Computed values

r2SCAN+U gives ZnFeO(AsO4) (space group No. 19) an avg. Bader vol. (Zn) of 11.7 Å^3, an avg. Bader vol. (Fe) of 7.8 Å^3, an avg. Bader vol. (As) of 7.7 Å^3 and an avg. Bader vol. (O) of 14.9 Å^3.
r²SCAN predicts that ZrRh2Si2 (space group No. 139) has an avg. Bader vol. (Zr) of 14.3 Å^3, an avg. Bader vol. (Rh) of 17.8 Å^3 and an avg. Bader vol. (Si) of 13.1 Å^3.
r2SCAN+rVV10 predicts that FrGeH3 (space group No. 31) has an avg. Bader vol. (Fr) of 42.4 Å^3, an avg. Bader vol. (Ge) of 25.1 Å^3 and an avg. Bader vol. (H) of 10.7 Å^3.
r²SCAN predicts that Ni6SiB2 (space group Immm) has an avg. Bader vol. (Ni) of 10.1 Å^3, an avg. Bader vol. (Si) of 10.0 Å^3 and an avg. Bader vol. (B) of 6.8 Å^3.
r²SCAN gives ScCuGe2 (space group No. 63) an avg. Bader vol. (Sc) of 12.4 Å^3, an avg. Bader vol. (Cu) of 14.9 Å^3 and an avg. Bader vol. (Ge) of 20.3 Å^3.
r²SCAN gives Ag3BSe4 (space group No. 31) an avg. Bader vol. (Ag) of 21.5 Å^3, an avg. Bader vol. (B) of 6.5 Å^3 and an avg. Bader vol. (Se) of 26.6 Å^3.
r²SCAN predicts that Nb3Ru (space group No. 63) has an avg. Bader vol. (Nb) of 15.6 Å^3 and an avg. Bader vol. (Ru) of 20.1 Å^3.
r²SCAN gives Y2AuSi2 (space group No. 12) an avg. Bader vol. (Y) of 16.2 Å^3, an avg. Bader vol. (Au) of 25.1 Å^3 and an avg. Bader vol. (Si) of 22.6 Å^3.